Simulation summary

AgCuFe<sub>2</sub>O<sub>4</sub> [P-6m2, No. 187] | SevenNet-l3i5 (machine-learned potential) | cell volume (8 atoms) 98.83 Å³
Gd2Ni2Al [Immm] | DFT-r2SCAN | unit-cell volume 189.9 Å³ | number of formula units Z 2 | volume per atom 18.99 Å³
AgIn<sub>2</sub>AsTe<sub>2</sub> [I-4m2, No. 119] | DFT-PBEsol | volume of the conventional unit cell (12 atoms) 376.5 Å³
Fe<sub>3</sub>Co<sub>2</sub>Be [P4/mmm, No. 123] | DFT-r2SCAN | unit cell volume (6 atoms) 65.40 Å³
Y<sub>3</sub>BiO [Pm-3m, No. 221] | DFT-r2SCAN | unit cell volume 110.6 Å³ | number of formula units Z 1 | volume per atom 22.12 Å³
HfYB4 [Pmmm] | DFT (LDA) | conventional cell volume (6 atoms) 62.84 Å³
Au<sub>2</sub>SnBi [Pmmn, No. 59] | WC | cell volume V 194.4 Å³ | number of formula units Z 2 | volume per atom 24.30 Å³
Ga2InAs3 [P3m1] | DFT-r2SCAN | unit cell volume 147.8 Å³ | number of formula units Z 1 | volume per atom 24.64 Å³
AgSnCl<sub>7</sub> [C2/m, No. 12] | r²SCAN+rVV10 | cell volume V (Z = 4) 916.6 Å³ | volume per atom 25.46 Å³
BiAsO4 [I41/amd] | DFT-r2SCAN | cell volume (Z = 4) 341.8 Å³
Y<sub>3</sub>Sc<sub>2</sub>Al<sub>2</sub>N<sub>7</sub> [R3m, No. 160] | PET-OMat-S (machine-learned potential) | volume of the unit cell (hexagonal axes) 503.4 Å³ | number of formula units Z 3
ZnSi [Pnma, No. 62] | vdW-DF-cx | volume of the unit cell (8 atoms) 130.4 Å³